Calculated properties

| Compound | Space group | Functional | Result |
|---|---|---|---|
| trigonal AlIn5As4Sb2 | P3m1 | HSE06 | volume of the unit cell 355.7 Å³; number of atoms in the cell 12 |
| CuCoAl2 | P4/mmm | LDA | unit cell volume 46.85 Å³; number of atoms in the cell 4; volume per atom 11.71 Å³ |
| rhombohedral Cu3NiMg2 | R-3m | PET-OMat-S (machine-learned potential) | conventional cell volume (hexagonal axes) 252.7 Å³; number of atoms in the cell 18 |
| tetragonal In2CaSiGe | I4mm | PBEsol | volume of the unit cell (10 atoms) 235.2 Å³; volume per atom 23.52 Å³ |
| rhombohedral Cu3LaO6 | R-3 | r²SCAN | volume of the conventional unit cell (hexagonal axes) 338.1 Å³; number of atoms in the cell 30 |
| hexagonal Co3Ta3GeSi2 | P-6 | LDA | volume of the conventional unit cell 116.9 Å³; number of atoms in the cell 9 |
| trigonal Sn2MoS6 | P-31m | rev-vdW-DF2 | cell volume 195.0 Å³; number of formula units Z 1; volume per atom 21.67 Å³ |
| rhombohedral BiLu2Te | R-3m | PBEsol | unit cell volume (hexagonal axes, Z = 3) 331.5 Å³ |
| hexagonal CoSi | P6_3/mmc | LDA | unit-cell volume 46.85 Å³; number of formula units Z 2; volume per atom 11.71 Å³ |
| orthorhombic NiCoZrHf | Amm2 | rev-vdW-DF2 | cell volume (8 atoms) 127.5 Å³ |
| rhombohedral AlCo | R-3m | PET-OMat-S (machine-learned potential) | volume of the unit cell (hexagonal axes) 74.18 Å³; number of formula units Z 3; volume per atom 12.36 Å³ |
| rhombohedral PdIr2Y4 | R-3m | r²SCAN | cell volume (hexagonal axes, 21 atoms) 478.8 Å³; volume per atom 22.80 Å³ |
| Li9Sm3Zn4 | P4/mmm | r²SCAN | cell volume (16 atoms) 341.6 Å³ |
| monoclinic Sm3SbO3 | C2/m | r²SCAN | unit cell volume (28 atoms) 559.2 Å³ |
| Cr4N | Cmmm | TPSS | unit cell volume (10 atoms) 103.2 Å³ |
| orthorhombic PdAu3 | Fmmm | r²SCAN | volume of the unit cell 269.0 Å³; number of formula units Z 4 |
| tetragonal AuIrHf2 | P4/mmm | r²SCAN | unit cell volume 73.52 Å³; number of formula units Z 1 |
| tetragonal GaPt5Zr | P4/mmm | r²SCAN | conventional cell volume (Z = 1) 114.5 Å³ |
| VB | P21/m | r²SCAN | conventional cell volume (Z = 2) 35.96 Å³ |
| tetragonal Al2AgLiS4 | I-42m | PET-OMat-S (machine-learned potential) | unit cell volume (Z = 2) 330.8 Å³ |
| B4P2AsSb | R3m | SevenNet-l3i5 (machine-learned potential) | conventional cell volume (hexagonal axes, 24 atoms) 328.1 Å³ |
| Co2Al3 | P-3m1 | rMS-RPBEl | volume of the unit cell 67.66 Å³; number of formula units Z 1 |
| monoclinic Al2Cs2Se3S | Pm | rev-vdW-DF2 | cell volume 299.8 Å³; number of formula units Z 1 |
| MnCrO4 | I41md | r²SCAN+rVV10 | volume of the unit cell (Z = 4) 222.0 Å³ |
| orthorhombic NiFe4 | Fmmm | EAM (force field) | unit cell volume (Z = 4) 229.2 Å³ |
| orthorhombic CdLi2I4 | Cmmm | MACE-MPA-0 (machine-learned potential) | cell volume V (14 atoms) 458.7 Å³ |
| monoclinic In2AlTe2S2 | Cm | r²SCAN | volume of the unit cell (Z = 2) 357.2 Å³ |
| tetragonal CuPrSb2 | P4/nmm | PBEsol | unit cell volume (Z = 2) 181.6 Å³ |
| cubic KI | Fm-3m | PBEsol | volume of the conventional unit cell (8 atoms) 344.9 Å³; volume per atom 43.11 Å³ |
| cubic YB6 | Pm-3m | PBEsol | cell volume (Z = 1) 67.78 Å³ |
| Al3CoNi | P3m1 | EAM (force field) | conventional cell volume (5 atoms) 78.01 Å³ |
| zinc-blende CdTe | F-43m | LDA | unit-cell volume (Z = 4) 268.4 Å³ |